DFT results

Calculations on CaMg6ZrB4 in P3m1 with r²SCAN, for the best-conducting or the mean polarisation yield a lowest plasmon resonance energy (max-conductivity or avg. polarization) of 6.61 eV. With r²SCAN, for the best-conducting or the mean polarisation, we obtain for Zr2InC MAX phase a lowest plasmon resonance energy (max-conductivity or avg. polarization) of 15.54 eV. With r²SCAN, for the best-conducting or the mean polarisation, we obtain for AgTcO3 in Pm-3m a lowest plasmon resonance energy (max-conductivity or avg. polarization) of 3.64 eV. With r²SCAN, for the best-conducting or the mean polarisation, we obtain for Sr2Sn3Bi3 in R-3m a lowest plasmon resonance energy (max-conductivity or avg. polarization) of 13.02 eV.